First-principles data

DFT-r2SCAN gives rhombohedral strontium bismuth aluminum oxide (SrBi₂Al₂O₇) [R32, no. 155] (at 300 K) a frequency below which heat is carried (50%) of 49 cm-1.
DFT-r2SCAN gives Cs2SrPuO6 [Fm-3m] (at 300 K) a frequency below which heat is carried (50%) of 46 cm-1 and a frequency below which heat is carried (90%) of 298 cm-1.
DFT-r2SCAN gives orthorhombic barium calcium tungsten nitride (Ba₂CaWN₄) [Fddd, no. 70] (at 300 K) a frequency below which heat is carried (90%) of 364 cm-1.
DFT-r2SCAN predicts that Al2CO [R-3m] (at 300 K) has a frequency below which heat is carried (50%) of 181 cm-1 and a frequency below which heat is carried (90%) of 378 cm-1.